Computed values

* Hf₂ZrN in Immm: GGA-PBEsol cell volume per atom 17.2 Å³/atom